Calculated properties

Crystal  Space group  System  Method  Remark  Result
LaIrSn3  I4mm  -  revTPSS  -  DOS within ~0.2 eV of EF 0.344 states/eV per atom
cubic indium aluminum arsenide (InAl₃As₄)  No. 215  Al-site vacancy (VAl)  DFT-HSE06  -  (2-/3-) charge transition level above the VBM 1.30 eV; (2-/3-) charge transition level below the CBM 0.88 eV
monoclinic Sr₄Se₂BrCl₃  No. 8  -  PET-MAD-S 1.6 (machine-learned potential)  -  mean atomic volume 31.9 A^3/atom
4H-SiC  No. 186  K replacing C (KC), Wyckoff position 2b at (1/3, 2/3, 0.44)  r2SCAN with HSE06 band edges  further charges may be stable  (0/1-) charge transition level above the VBM 2.60 eV; (0/1-) charge transition level below the CBM 0.54 eV; (1-/2-) charge transition level above the VBM 2.89 eV; (1-/2-) charge transition level below the CBM 0.25 eV
orthorhombic RhSn₂ intermetallic  No. 64  -  DFT-r2SCAN  metallic, and in good metals electrons carry most of the heat  bulk/shear modulus ratio 2.19; speed of sound (longitudinal) 4.50 km s⁻¹; shear wave velocity 2.40 km s⁻¹; Debye velocity 2.68 km s⁻¹; characteristic Debye temperature Θ 291 K; theoretical minimum κL 0.69 W/m-K
orthorhombic InMoO₆  No. 44  -  r2SCAN+rVV10  -  formation enthalpy -1.51 eV per atom
monoclinic calcium aluminum tungsten oxide (Ca₂AlWO₆)  No. 14  -  r2SCAN+U  -  magnetization 0.11 T
hexagonal SnSTe  No. 187  lattice parameters set to TiSTe values  rVV10  -  DOS within ~0.2 eV of EF 0.476 states/eV per atom
tetragonal La₈O₈Te₃Se  No. 123  -  r2SCAN with spin–orbit coupling  -  valence-band spin splitting Δv 0.00 meV; linear spin-splitting coefficient for holes 0.00 eV Å; conduction band spin-splitting energy 0.00 meV; coefficient α of the linear-in-k spin splitting in the conduction band 0.00 eV Å
rhombohedral magnesium zirconium oxide (MgZrO₃)  No. 148  at a temperature of 600 K  DFT-r2SCAN  -  50% quantile of the κL-weighted phonon frequency distribution for a 100 nm grain size 95 cm^-1; 90% quantile of the κL-weighted phonon frequency distribution for a 100 nm grain size 307 cm^-1
BaCaVO(PO4)2  P21/c  at 600 K  r2SCAN+U  -  a-axis phonon thermal conductivity κph 0.99 W/m-K; lattice thermal conductivity along [010] 1.0 W/m-K; lattice thermal conductivity along the c axis 1.1 W/m-K
L21 AlMnNi₂  -  -  DFT-r2SCAN  -  mean atomic volume 12.0 A^3/atom
monoclinic C₇H₁₁NO₇  No. 4  -  DFT-HSE06  -  calculated smallest direct gap 4.84 eV; calculated band gap in the presence of spin-orbit coupling 4.82 eV
tetragonal VMo₃Cu₄Al₄ intermetallic  No. 107  -  DFT-r2SCAN  -  lattice parameter along the a axis 4.432 angstrom; unit-cell parameter c 16.94 angstrom; ρ 6.994 g cm⁻³; ⟨dNN⟩ 2.552 angstrom; shortest V–neighbor distance in the first coordination shell 2.539 angstrom; longest V bond length in the first coordination shell 3.134 angstrom
rhombohedral AgLaPoS  No. 166  -  r2SCAN with spin–orbit coupling  -  SOC-corrected r2SCAN band gap 0.94 eV
tetragonal HfRhAu₂ intermetallic  No. 123  -  RPA@r2SCAN  -  formation enthalpy -0.44 eV per atom
orthorhombic MnNa₂Br₂Cl₂  No. 65  -  r2SCAN+U+rVV10  -  closest Mn–Cl contact distance 2.56 angstrom; closest Mn–Br contact distance 2.71 angstrom; closest Na–Cl contact distance 2.77 angstrom
orthorhombic TaLaN₂O  No. 26  -  DFT-r2SCAN  doubtful  direction-averaged hole mass mh (harmonic mean) 1.419 mₑ
Ba4Cu3ScO9  Pm-3n  at 300 K  DFT-r2SCAN  metallic, and in good metals electrons carry most of the heat; the lattice part leaves out scattering by electrons, so may be too high  κL 4.3 W/m-K; lattice thermal conductivity without isotope scattering 4.3 W/m-K; polycrystalline lattice thermal conductivity (100 nm grain size) 3.1 W/m-K; lattice thermal diffusivity 1.8 mm²/s; isochoric volumetric heat capacity 2.40 MJ/(m³ K); heat-capacity-weighted relative anharmonic linewidth (% of phonon frequency) 2.4
tetragonal silver indium gallium selenide (Ag₃InGa₂Se₆)  No. 82  -  DFT-PBEsol  -  formation enthalpy -0.40 eV per atom
monoclinic AlGa₃PN₃  No. 6  -  DFT-HSE06  -  calculated band gap 0.50 eV
tetragonal Mn₃Fe₃Co₂Ni₂ intermetallic  No. 99  ε_biax = -2.25% in the (001) plane  optB88-vdW  doubtful  DOS within ~0.2 eV of EF 1.342 states/eV per atom; spin polarisation near the Fermi level 12.27 %; maximum atom-resolved spin moment 2.132 μ_B
cubic Ga₃Na₄Ge₃O₁₂Br(211) surface  No. 218  top layer half a plane of O, then O, half a plane of Na, NaGaGeO (out of NaGaGeO₂) and 2 O, from the bulk band edges  DFT-r2SCAN  -  surface ionisation energy 7.75 eV
rhombohedral TiSTe  No. 166  atomically thin sheet, N = 2 layers  HSE06+D3(BJ)  -  calculated band gap 0.00 eV
C15 Ir₂La  -  -  DFT-r2SCAN  -  bulk modulus B 187 GPa
tetragonal In₃Sn intermetallic  No. 123  -  DFT-r2SCAN  -  R at λ = 450 nm 88 %; R at λ = 550 nm 87 %; R at λ = 633 nm 88 %; R at λ = 650 nm 88 %
NaMgAs  P4/nmm  electrons  r2SCAN with spin–orbit coupling  -  600 K Seebeck coefficient when doped to 1e+18 carriers per cubic centimeter -362 uV/K; 600 K Seebeck coefficient when doped to 1e+19 carriers per cubic centimeter -180 uV/K; 600 K Seebeck coefficient when doped to 1e+20 carriers per cubic centimeter -89 uV/K
triclinic C₁₉H₁₇NS  No. 2  -  r2SCAN+rVV10  -  N-site Vzz -9.91 ×10²¹ V/m²; quadrupole asymmetry parameter for nitrogen 0.33; N quadrupolar coupling constant CQ (absolute value) 4.90 MHz; highest N NQR frequency 4.08 MHz; S-site Vzz -25.4 ×10²¹ V/m²; quadrupole asymmetry parameter for sulfur 0.63
Co4Al  I4/m  -  DFT-r2SCAN  -  bulk modulus B 183 GPa
hexagonal samarium manganese phosphide (Sm₂Mn₁₂P₇)  No. 174  -  DFT-r2SCAN  -  density of states at the Fermi energy 0.51 per eV per atom
triclinic C₁₆H₁₃BrO₄  No. 2  -  r2SCAN+rVV10 shifted to the HSE06 gap  -  n(0) 1.81; optical permittivity ε_opt 3.28; index of refraction n for 589 nm light 1.87; birefringence Δn at long wavelengths 0.361; birefringence value (Δn) at λ = 589 nm 0.431; νd 18
triclinic barium lead americium oxide (Ba₂PbAmO₆)  No. 2  -  DFT-r2SCAN  -  m*_DOS (electrons) 1.6 mₑ; effective DOS Nc (T = 300 K) 4.9e+19 cm⁻³; energy distance to the next-lowest conduction band with the same spin orientation 0.58 eV; ΔE from CBM to opposite-spin CBM 1.15 eV; effective mass of a hole (m*h) 1.2 mₑ; DOS effective mass m*_DOS (holes) 1.3 mₑ